* Tb3WO6(BO3) (P63), O vacancy defect, 6c lattice site at (0.2, 0.73, 0.67) in reduced coordinates: DD-RSH-CAM (remark: further charges may be stable; 4f levels left out) transition level above valence band (+2/+1) 4.41 eV, transition level below conduction band (+2/+1) 1.77 eV, transition level above valence band (+1/0) 4.63 eV, transition level below conduction band (+1/0) 1.56 eV
* Ag2CdSiTe2Se2 (C2), substitutional In impurity at the Cd site: DD-RSH-CAM (remark: further charges may be stable) transition level above valence band (+1/-1) 1.38 eV, transition level below conduction band (+1/-1) 0.21 eV